DFT results

PdAu6Sn (Amm2) | DFT (r2SCAN) | volume of the conventional unit cell (16 atoms) 283.8 Å³
CO₂ (P6₄22) | DFT-PBE | volume of the conventional unit cell (Z = 3) 73.84 Å³
ThCoIr₂Si₂ (Cmmm) | DFT (r2SCAN) | volume of the conventional unit cell 188.2 Å³ | number of formula units Z 2
Sr₄As₃ (I4̄3d) | r2SCAN+rVV10 | volume of the conventional unit cell (28 atoms) 834.1 Å³
Ga₄GeAs₂Se (I4̄2m) | DFT-PBEsol | volume of the conventional unit cell (Z = 2) 370.1 Å³ | volume per atom 23.13 Å³
Cd4Zn2Se3STe2 (C2) | DFT (r2SCAN) | volume of the conventional unit cell (24 atoms) 671.5 Å³
GeSb₄S₇ (P3̄m1) | r2SCAN+rVV10 | volume of the conventional unit cell 281.7 Å³ | number of atoms in the cell 12
Hf₂NTe (Pmm2) | DFT-PBE | volume of the conventional unit cell (4 atoms) 72.23 Å³
RbRhSe₂ (R3̄m) | PET-OMat-S (machine-learned potential) | volume of the conventional unit cell (hexagonal axes) 295.8 Å³ | number of formula units Z 3
TiTaW₃ (Cm) | DFT (r2SCAN) | volume of the conventional unit cell (Z = 4) 325.8 Å³ | volume per atom 16.29 Å³
high-pressure (VO)₂P₂O₇ | DFT (r2SCAN) | volume of the conventional unit cell 595.4 Å³ | number of atoms in the cell 52
SrSe (P6₃/mmc) | DFT-PBEsol | volume of the conventional unit cell 121.1 Å³ | number of atoms in the cell 4